compound & space group & theory & remark & net moment [μB/formula unit] \\
\hline
NiVF6 & R-3 & r2SCAN & - & 0.00 \\
BiMn6CoO12 & P1, no. 1 & r2SCAN & another spin order may be lower & 26.0 \\